Simulation summary

r2SCAN gives orthorhombic N$_3$ScZr$_2$ [#71] a Fermi-level DOS projected onto Sc 3d orbitals (per eV per Sc atom) of 0.26, a Fermi-level DOS projected onto Zr 4d orbitals (per eV per Zr atom) of 0.48 and a Fermi-level DOS projected onto N 2p orbitals (per eV per N atom) of 0.091. HSE06 predicts that the (001) surface of NbNi4P2 [P42/mnm] (8.8 Å film) (remark: doubtful: it includes the strain energy of another functional's geometry) has a γ$_{surf}$ of 2.21 J m⁻².